Calculated properties

r2SCAN meta-GGA gives strontium metatantalate (space group C2/m) an energy above hull of 54 meV/atom, a cohesive energy of 7.10 eV/atom, a density of 6.85 g/cm³ and a formation energy with spin-orbit coupling of -3.238 eV/atom.

HSE06 hybrid DFT gives CdIn3GeN5 (space group C2221) a theoretical band gap of 0.95 eV.

r2SCAN meta-GGA gives Nd3NiAlS7 (space group P63) (remark: 4f levels left out; 4f moments left out) a gap slope with pressure of -24.3 meV/GPa, a theoretical gap slope with log volume of 1.56 eV, a theoretical least direct gap slope with log volume of 0.99 eV, a log moment slope with log volume of 0.10 and a hydrostatic bulk modulus of 64.0 GPa.

r2SCAN+U+rVV10 shifted to the HSE06 gap predicts that WICl3 (space group C2/c) has a theoretical onset above band gap of 0.38 eV, an onset of direct absorption at 10 per μm of 1.95 eV, a direct absorption at 589 nm of 4.1 per μm and an efficiency of an ideal solar cell 0.5 μm thick by direct absorption of 20.9 %.

HSE06 + spin-orbit coupling predicts that hole carriers in AgZn2GaSe4 (space group I-42m) has a Seebeck coefficient at 300 K (doping 1e+18 per cm³) of 501 μV/K, a Seebeck coefficient at 300 K (doping 1e+19 per cm³) of 309 μV/K, a Seebeck coefficient at 300 K (doping 1e+20 per cm³) of 144 μV/K and a Seebeck coefficient at 300 K (doping 1e+21 per cm³) of 54 μV/K.

r2SCAN meta-GGA predicts that BaSrMgWO6 (space group F-43m) has a bulk modulus of 140 GPa.

r2SCAN+rVV10 gives C10H18MnN2O8 (space group P21/c) a nearest neighbours (H–O) of 0.99 Å, a nearest neighbours (H–C) of 1.09 Å, a nearest neighbours (C–O) of 1.24 Å, a nearest neighbours (N–C) of 1.33 Å and a nearest neighbours (Mn–O) of 2.15 Å.

r2SCAN meta-GGA gives TlCr(SeO4)2 (space group P-3) an electrons per atom (filled shells, Tl 6s) of 2.0, a band centre from the valence band top (filled shells, Tl 6s) of -2.71 eV, an electrons per atom (filled shells, Tl 6p) of 0.4, a band centre from the valence band top (filled shells, Tl 6p) of -3.26 eV, an electrons per atom (filled shells, Cr 3d) of 4.0 and a band centre from the valence band top (filled shells, Cr 3d) of -1.99 eV.

r2SCAN with HSE06 band edges predicts that a Ca3Zr/a-ZrO2 stack (remark: a learned potential made the glass; doubtful) has a hole barrier of 4.33 eV.

PET-OMat-S (machine-learned potential) gives CaSn2 (space group P-3m1) ([11-20] axis strained uniaxially by +1.5%) a volume of 30.9 Å³ per atom.

r2SCAN meta-GGA predicts that LaRhSi2 (space group Cmcm) ([010] axis strained uniaxially by +1%) has a volume of 19.4 Å³ per atom.

Eliashberg theory (on r2SCAN's linear response, with PBEsol's spin-orbit correction) predicts that La3Mg7Sn4 (space group C2/m) has a Sommerfeld coefficient γ in r2SCAN, with any correction for spin-orbit coupling of 10.57 mJ/(mol K²), a superconducting temperature by anisotropic Eliashberg theory in r2SCAN, with any correction for spin-orbit coupling of 0.0 K, an electron-phonon coupling λ of 0.20, a superconducting temperature by isotropic Eliashberg theory in r2SCAN, with any correction for spin-orbit coupling of 0.0 K, a product of λ and the phonons' mean square energy in r2SCAN, with any correction for spin-orbit coupling of 51 meV² and a logarithmic mean energy of the phonons that couple of 12.0 meV.